{"formula": "cesium gadolinium tungsten oxide (CsGdW₂O₈)", "sg": "P-3m1, #164", "xc": "r²SCAN", "energy above hull [meV/atom]": 32, "cohesive energy [eV/atom]": 6.32, "density [g/cm³]": 4.96, "formation energy with spin-orbit coupling [eV/atom]": -2.694}
{"formula": "cadmium zinc selenide (CdZnSe₂)", "sg": "I-42d, #122", "xc": "r2SCAN+rVV10", "energy above hull [meV/atom]": 4, "cohesive energy [eV/atom]": 2.88, "density [g/cm³]": 5.53}
{"formula": "junction between β-Ga1.25Al0.75O3 and β-Al1.25In0.25Ga0.5O3 on a (010) β-Ga1.25Al0.75O3 substrate", "xc": "a dielectric-dependent hybrid+SOC", "electron barrier from the first layer into the second [eV]": -0.068, "calculated first layer's gap [eV]": 5.973, "calculated second layer's gap [eV]": 6.064}
{"formula": "MgS(100) deposited on Y₂MoO₆(010)", "xc": "r2SCAN+rVV10 with HSE06 band edges", "valence offset (film less substrate) [eV]": 1.72, "conduction offset (film less substrate) [eV]": 2.23}
{"formula": "BrClNa₂", "sg": "R-3m, #166", "xc": "LDA", "volume [Å³/atom]": 22}
{"formula": "trigonal magnesium arsenide", "xc": "r²SCAN", "field gradient Vzz (As) [×10²¹ V/m²]": 1.42, "field gradient's asymmetry (As)": 0.00, "quadrupole coupling size (As) [MHz]": 10.6, "highest NQR line (As) [MHz]": 5.32}
{"formula": "sodium terbium dysprosium sulfide (Na₃Tb₂DyS₆)", "sg": "C2/m, #12", "xc": "r²SCAN", "electron density of states mass [m_e]": 1.4, "effective density of conduction states at 300 K [per cm³]": 4e+19, "distance to the next conduction band [eV]": 0.42, "hole mass [m_e]": 1.1, "hole density of states mass [m_e]": 2.1, "effective density of valence states at 300 K [per cm³]": 7.7e+19}
{"formula": "F₅O₇V₄", "sg": "P1, #1", "xc": "r2SCAN+U", "bulk modulus [GPa]": 27}
{"formula": "La2PdO5", "sg": "I4/m", "xc": "r²SCAN", "mean Bader charge (La) [e]": 2.19, "mean Bader charge (Pd) [e]": 1.20, "mean Bader charge (O) [e]": -1.11}
{"formula": "Nb3V2Mn7", "sg": "R3m", "xc": "r²SCAN", "shear modulus [GPa]": 92, "Young's modulus [GPa]": 219}
{"formula": "LiBiInO4", "sg": "Imma", "xc": "HSE06", "calculated band gap with spin-orbit coupling [eV]": 0.00}
{"formula": "lanthanum magnesium silicide (LaMgSi)", "sg": "C2/m, #12", "xc": "r²SCAN", "mean Bader basin volume (La) [Å³]": 25.8, "mean Bader basin volume (Mg) [Å³]": 13.3, "mean Bader basin volume (Si) [Å³]": 35.2}
{"formula": "BaSnS3", "sg": "Pnma", "case": "N on S's site, site 4c at 0.47 0.25 0.1, in the growth that favours it most", "xc": "r2SCAN+rVV10 with HSE06 band edges", "remark": "further charges may be stable", "formation energy with Fermi level in mid gap [eV]": 3.14}
{"formula": "TbPO4", "sg": "I41/amd", "case": "Zr on Tb's site", "xc": "r2SCAN with HSE06 band edges", "remark": "4f levels left out", "transition level above valence band (+1/0) [eV]": 5.13, "transition level below conduction band (+1/0) [eV]": 2.75, "transition level above valence band (0/-1) [eV]": 7.11, "transition level below conduction band (0/-1) [eV]": 0.77}
{"formula": "uranium ruthenium germanide (U₄Ru₇Ge₆)", "sg": "Im-3m, #229", "xc": "r²SCAN", "net magnetic moment [μB/atom]": 0.4}
{"formula": "Na2BeSi2O6", "sg": "Fdd2", "xc": "r²SCAN", "formation energy [eV/atom]": -2.8}
{"formula": "CdLi₂O₄Si", "sg": "Pnma, #62", "xc": "HSE06", "calculated band gap [eV]": 4.6}
{"formula": "rubidium sodium protactinium selenide (Rb₂Na₂PaSe₄)", "sg": "C2/m, #12", "xc": "r2SCAN+rVV10", "mean Bader basin volume (Rb) [Å³]": 30.4, "mean Bader basin volume (Na) [Å³]": 9.4, "mean Bader basin volume (Pa) [Å³]": 22.4, "mean Bader basin volume (Se) [Å³]": 42.8}
{"formula": "SrZrZn4", "sg": "P6/mmm", "xc": "r²SCAN", "absorption of a small sphere in water (400 to 700 nm) [μm²/μm³]": 17, "absorption of a small sphere in water (700 to 1350 nm) [μm²/μm³]": 5.6}
{"formula": "B₂C₆Ca", "sg": "Fmm2, #42", "xc": "r²SCAN", "remark": "signs depend on the cell's orientation", "Pockels coefficient (r33) [pm/V]": 13.9, "Pockels coefficient (r51) [pm/V]": -13.4, "Pockels coefficient (r13) [pm/V]": -12.0, "Pockels coefficient (r23) [pm/V]": 1.54, "Pockels coefficient (r42) [pm/V]": 0.50}
{"formula": "ML GaSe contacted by Ru(10-11)", "xc": "r2SCAN+rVV10", "unrelaxed work of separation [J/m²]": 1.311, "spacing [Å]": 2.124, "work function of the contact [eV]": 4.991, "change of vacuum level on adding the sheet [eV]": -0.677}
{"formula": "Ba₂S₂Se₂Zr", "sg": "I4/mmm, #139", "case": "holes", "xc": "HSE06+SOC", "highest power factor over relaxation time (300 K) [×10¹⁰ W/(m K² s)]": 16, "highest power factor over relaxation time (600 K) [×10¹⁰ W/(m K² s)]": 36, "highest power factor over relaxation time (900 K) [×10¹⁰ W/(m K² s)]": 45}
{"formula": "O₁₁Te₄Y₂", "sg": "C2/c, #15", "xc": "r²SCAN", "field gradient Vzz (Y) [×10²¹ V/m²]": 3.89, "field gradient's asymmetry (Y)": 0.87}
{"formula": "Al0.25Ga0.75As/GaAs0.875Sb0.125 on GaAs(001)", "xc": "HSE06+SOC", "electron barrier from the first layer into the second [eV]": -0.205, "hole barrier from the first layer into the second [eV]": -0.362, "calculated first layer's gap [eV]": 1.623, "calculated second layer's gap [eV]": 1.057}
{"formula": "alpha-germanium selenide", "sg": "Pnma, #62", "case": "Se vacancy (V(Se)), in the growth that favours it most", "xc": "r2SCAN+rVV10 with HSE06 band edges", "formation energy with Fermi level at valence band top (charge +2) [eV]": 1.24, "formation energy with Fermi level at valence band top (charge +1) [eV]": 1.74, "formation energy with Fermi level at valence band top (charge 0) [eV]": 2.04}
{"formula": "CoGe₁₃PSi₁₇", "sg": "Pm, #6", "xc": "r²SCAN", "electrons per atom (filled shells, Co 3d)": 7.9, "band centre from the Fermi level (filled shells, Co 3d) [eV]": -1.95, "electrons per atom (filled shells, Ge 4s)": 1.3, "band centre from the Fermi level (filled shells, Ge 4s) [eV]": -9.45, "electrons per atom (filled shells, Ge 4p)": 2.7, "band centre from the Fermi level (filled shells, Ge 4p) [eV]": -3.87}
{"formula": "rubidium beryllium iodide (RbBeI₃)", "sg": "C2/m, #12", "xc": "r2SCAN+rVV10", "mean Bader charge (Rb) [e]": 0.85, "mean Bader charge (Be) [e]": 1.62, "mean Bader charge (I) [e]": -0.82}
{"formula": "tungsten molybdenum carbide (WMoC)", "sg": "P-3m1, #164", "xc": "MS1", "formation energy [eV/atom]": 0.1}
{"formula": "cesium nickel ruthenium bromide (CsNiRuBr₆)", "sg": "P312, #149", "xc": "r2SCAN+U+rVV10", "quadrupole coupling size (Ni) [MHz]": 3.47, "highest NQR line (Ni) [MHz]": 1.74, "field gradient Vzz (Ru) [×10²¹ V/m²]": -18.1, "field gradient's asymmetry (Ru)": 0.43, "quadrupole coupling size (Ru) [MHz]": 201, "highest NQR line (Ru) [MHz]": 58.3}
{"formula": "strontium yttrium rhodium oxide (Sr₃YRhO₆)", "sg": "R-3c, #167", "case": "conduction electrons", "xc": "r2SCAN+SOC", "remark": "The electrons are so heavy that they may hop rather than move in bands, which the calculation assumes", "Seebeck coefficient at 300 K (doping 1e+18 per cm³) [μV/K]": -780, "Seebeck coefficient at 300 K (doping 1e+19 per cm³) [μV/K]": -582, "Seebeck coefficient at 300 K (doping 1e+20 per cm³) [μV/K]": -384, "Seebeck coefficient at 300 K (doping 1e+21 per cm³) [μV/K]": -193}
{"formula": "InF3", "sg": "R-3c", "case": "at 300 K", "xc": "r²SCAN", "frequency below which heat is carried in 100 nm grains (50%) [cm-1]": 60, "frequency below which heat is carried in 100 nm grains (90%) [cm-1]": 256}
{"formula": "zinc gallium aluminum oxide (ZnGaAlO₄)", "sg": "Imma, #74", "case": "Zn vacancy (V(Zn))", "xc": "r2SCAN with HSE06 band edges", "unpaired electrons (charge -1)": 1, "unpaired electrons (charge -2)": 0.00}